{"formula": "monolayer WSi₂N₄/Au(110)", "xc": "r2SCAN+rVV10", "unrelaxed work of adhesion [J/m^2]": 0.473, "interlayer spacing at the contact [Å]": 2.92, "WF of the contact [eV]": 5.03, "vacuum level with the sheet relative to that without it [eV]": -0.866}
{"formula": "monoclinic La₆As₂Te₃S", "sg": "C2/m, no. 12", "xc": "r2SCAN+rVV10", "bulk resistivity times mean free path along the axis where the product is largest [×10⁻¹⁶ Ω m²]": 47.1}
{"formula": "tetragonal PdSe (palladium monoselenide)", "sg": "P4₂/mbc, no. 135", "case": "bromine-for-selenium substitution, on the 16i (0.11, 0.82, 0.22) site", "xc": "hybrid DFT (HSE06)", "remark": "further charges may be stable", "trap level Et − Ev (+1/0) [eV]": 0.91, "trap depth Ec − Et (+1/0) [eV]": 0.01}
{"formula": "AuGe3Te4", "sg": "Amm2", "xc": "r2SCAN+rVV10", "enthalpy of formation [eV/atom]": -0.01}
{"formula": "Ca2Ir4Ga3Ge", "sg": "P-4m2", "xc": "DFT (r2SCAN)", "σ_abs/V for a small spherical nanoparticle in water at λ = 400–700 nm [μm²/μm³]": 17, "σ_abs/V for a small spherical nanoparticle in water at λ = 700–1350 nm [μm²/μm³]": 5.2}
{"formula": "orthorhombic Co₃VSe₂S₂", "sg": "Cmm2, no. 35", "xc": "hybrid DFT (HSE06)", "ε∞": 13.3, "index of refraction": 3.65, "birefringence": 0.994, "sub-bandgap reflectance": 0.325, "electronic part of the polarisability (αel) [Å³ per formula unit]": 30.1}
{"formula": "orthorhombic Ti₂V₂CN", "sg": "Imm2, no. 44", "xc": "DFT-PBEsol", "remark": "without LO-TO splitting", "maximum zone-center phonon frequency (no LO-TO splitting) [1/cm]": 769}
{"formula": "monoclinic ordered Mg₀.₈Zn₀.₂O", "sg": "C2/m, no. 12", "case": "oxygen vacancy, on the 4i (0.4, 0, 0.1) site", "xc": "hybrid DFT (HSE06)", "remark": "further charges may be stable", "trap level Et − Ev (+2/+1) [eV]": 2.48, "trap depth Ec − Et (+2/+1) [eV]": 2.92, "trap level Et − Ev (+1/0) [eV]": 2.98, "trap depth Ec − Et (+1/0) [eV]": 2.42}
{"formula": "tetragonal CuTl₃Sb₂Te₂", "sg": "P4̄m2, no. 115", "xc": "DFT (r2SCAN)", "ρ [g/cc]": 7.072, "mean nearest-neighbor separation [Å]": 2.780, "a-axis length [Å]": 4.624, "length of lattice vector c [Å]": 12.91, "average distance from the Tl site to its 4 nearest neighbors [Å]": 2.894}
{"formula": "monoclinic BaPt₃Ge₂", "sg": "C2/m, no. 12", "xc": "DFT (r2SCAN)", "4p orbital population per Ge atom (occupied states)": 3.0, "germanium 4p band centre (filled states only, Fermi level at zero) [eV]": -3.82}
{"formula": "La2HfO5", "sg": "Pnma", "xc": "r2SCAN shifted to the HSE06 gap", "refractive index for 589 nm light polarised parallel to the a-axis": 1.98, "index of refraction along b at a wavelength of 589 nm": 1.98, "real part of the refractive index for E ∥ c at 589 nm": 1.97}
{"formula": "monoclinic Pd₂Ag₃Au₆", "sg": "C2/m, no. 12", "xc": "DFT (r2SCAN)", "real part ε1 of the complex permittivity for 633 nm light": -8.5, "absorptive part ε2 of the complex permittivity for 633 nm light": 11}
{"formula": "orthorhombic BaRh₂Al₅", "sg": "Immm, no. 71", "xc": "DFT (r2SCAN)", "unscreened plasma frequency [eV]": 4.56, "Fermi velocity vF (rms) [×10⁵ m/s]": 6.08, "ρ0λ product [×10⁻¹⁶ Ω m²]": 14.8, "minimum plasma frequency [eV]": 3.73, "maximum plasma frequency [eV]": 5.76, "resistivity–mean free path product along the best axis [×10⁻¹⁶ Ω m²]": 9.51}
{"formula": "Ta4MoIr3", "sg": "I4/mmm", "case": "on the lattice of Zr4MoIr3", "xc": "r2SCAN+SOC", "theoretical electronic band gap [eV]": 0.00}
{"formula": "tetragonal SrMgIn", "sg": "P4/nmm, no. 129", "xc": "DFT (r2SCAN)", "CIE L*": 83, "redness (a*)": -4, "yellowness (b*)": 14, "C* (CIELAB color)": 15}
{"formula": "monoclinic Ga₂AlCrSe₆", "sg": "C2/c, no. 15", "xc": "DFT (r2SCAN)", "maximum spin moment within an atomic sphere [Bohr magnetons]": 2.92}
{"formula": "tetragonal UReO₆", "sg": "P4/mmm, no. 123", "xc": "DFT-PBEsol", "ρ [g/cc]": 6.979, "mean nearest-neighbor separation [Å]": 1.911, "U–neighbour distance averaged over the 6 closest atoms [Å]": 2.048, "Re–neighbour distance averaged over the 6 closest atoms [Å]": 1.908}
{"formula": "ScZr2TiN4", "sg": "P2/m", "xc": "DFT (r2SCAN)", "minimum Ti–N interatomic distance [Å]": 2.20, "minimum Sc–N interatomic distance [Å]": 2.23, "minimum Zr–N interatomic distance [Å]": 2.25}
{"formula": "orthorhombic Cu₂HgGeSe₂S₂", "sg": "Fmm2, no. 42", "xc": "DFT (r2SCAN)", "F_vib including zero-point energy at 50 K [meV per atom]": 29, "F_vib including zero-point energy at 100 K [meV per atom]": 24, "F_vib including zero-point energy at 200 K [meV per atom]": 1, "F_vib including zero-point energy at 298 K [meV per atom]": -33, "F_vib including zero-point energy at 600 K [meV per atom]": -178, "F_vib including zero-point energy at 1000 K [meV per atom]": -431}
{"formula": "tetragonal Ca₄Ni₃In₁₆", "sg": "P4/mmm, no. 123", "xc": "DFT (r2SCAN)", "zz component of the Ca electric-field-gradient tensor in its principal axis system [×10²¹ V/m²]": -0.82, "electric field gradient asymmetry η at the calcium nucleus": 0.38, "absolute value of the nuclear quadrupole coupling constant of calcium [MHz]": 0.809, "highest-frequency Ca NQR line [MHz]": 0.171}
{"formula": "PrPdP", "sg": "P63/mmc", "xc": "DFT (r2SCAN)", "imaginary part of the interband dielectric function at 0.5 eV": 2.9, "imaginary part of the interband dielectric function at 0.75 eV": 2.4, "imaginary part of the interband dielectric function at 1 eV": 2.7, "imaginary part of the interband dielectric function at 1.25 eV": 8.5, "imaginary part of the interband dielectric function at 1.5 eV": 29, "imaginary part of the interband dielectric function at 2 eV": 16}
{"formula": "tetragonal In₂SbTe", "sg": "P4/mmm, no. 123", "case": "spin-orbit: if heavy", "xc": "the Boltzmann equation for a metal (r2SCAN, scaled by Ziman's formula, with PBEsol's spin-orbit correction)", "phonon-limited resistivity at 77 K from the Ziman formula (r2SCAN, including any spin-orbit correction) [μΩ cm]": 4.81}
{"formula": "fluorite-type gold dialuminide", "case": "-0.5% equibiaxial strain in (111)", "xc": "r2SCAN-L", "electronic DOS in a window of about ±0.2 eV centered on the Fermi energy [states/eV per atom]": 0.308, "mean Fermi velocity ⟨vF⟩ [10⁵ m/s]": 10.69, "energy relative to the unstrained structure [meV per atom]": 0.399, "average in-plane normal stress (+ tensile, − compressive) [GPa]": -0.664}
{"formula": "hexagonal ordered W₀.₈₇₅Mo₀.₁₂₅Se₂", "sg": "P6̄m2, no. 187", "case": "selenium vacancy, 6n position, fractional coordinates 0.5, 0.5, 0.37, growth limit with the lowest E_form for this defect", "xc": "r2SCAN+rVV10 with HSE06 band edges", "E_f(q = 0, EF = E_VBM) [eV]": 2.12, "E_f(q = -1, EF = E_VBM) [eV]": 3.13, "E_f(q = -2, EF = E_VBM) [eV]": 4.85}